r2SCAN+rVV10 run on AgCeBaSe2S (Cmcm) finished: computed band gap = 0.69 eV
G0W0 with spin-orbit coupling run on guanajuatite (Bi2Se3) finished: computed band gap = 1.08 eV; vs experimental value: Bi2Se3 (phase not stated): band gap = 0.3 eV (direct)
HSE06 run on ordered In0.2Ga0.8As (Cm) finished: computed band gap = 1.06 eV; vs experimental value: In0.2Ga0.8As (alloy, F-43m): band gap = 1.13 eV (film, 300 K, direct, epitaxial single crystal on (100) GaAs, n = 1e17 to 1e18 cm-3, electroreflectance)
HSE06 run on CuIrRuSi (F-43m) finished: computed band gap = 0.00 eV
HSEsol run on rock-salt HgS finished: computed band gap = 0.00 eV; vs experimental value: HgS (red, P3121): band gap = 2.07 eV
HISS run on WZn2CuAs4 (I-42m) finished: computed band gap = 0.00 eV
r2SCAN run on TiTe5 (Cmcm), sheet, 2 layers finished: computed band gap = 0.00 eV
SOGGA11-X run on ZnPbSn2P3Sb (P1), -1% biaxial strain in the (100) plane finished: computed band gap = 1.87 eV